Task: estimate the DFT (LDA) result for α-GeTe.
Answer: unit cell volume (hexagonal axes, 6 atoms) 153.9 Å³

Task: estimate the DFT (r2SCAN) result for monoclinic Y2Mn2Si2C (C2/m, No. 12).
Answer: unit cell volume (14 atoms) 230.9 Å³

Q: What does r²SCAN+rVV10 give for orthorhombic K2Ba9Sn3O4 (Cmmm, No. 65)?
A: The unit cell volume (36 atoms) is 1119 Å³.

Q: What does r²SCAN+rVV10 give for monoclinic Te2Cl (C2/m, No. 12)?
A: The unit-cell volume (Z = 4) is 389.4 Å³.

Task: estimate the PET-OMat-S (machine-learned potential) result for monoclinic PtPd2NiGe4 (Pm, No. 6).
Answer: conventional cell volume 127.9 Å³ and number of atoms in the cell 8

Q: What does DFT-PBEsol give for cubic NbCo4Al (F-43m, No. 216)?
A: The unit cell volume (Z = 4) is 282.6 Å³.

Task: estimate the optPBE-vdW result for CrB-type YSi.
Answer: cell volume (Z = 4) 174.9 Å³

Q: What does PBE+U give for triclinic FeZnC2O6 (P-1, No. 2)?
A: The volume of the unit cell (Z = 1) is 100.1 Å³ and the volume per atom is 10.01 Å³.

Q: What does AM05 give for Cs2SnBr4Cl2 (I4/mmm)?
A: The unit cell volume is 666.9 Å³, the number of atoms in the cell is 18 and the volume per atom is 37.05 Å³.

Q: What does mBEEF give for Zr7Au (P4/mmm)?
A: The unit-cell volume is 171.9 Å³ and the number of formula units Z is 1.

Q: What does DFT (r2SCAN) give for orthorhombic La2ScNiPt2C4 (Pmm2, No. 25)?
A: The unit cell volume is 960.6 Å³ and the number of atoms in the cell is 60.

Task: estimate the MACE-MPA-0 (machine-learned potential) result for delafossite YCuO2 (R-3m, No. 166).
Answer: unit cell volume (hexagonal axes, 12 atoms) 191.0 Å³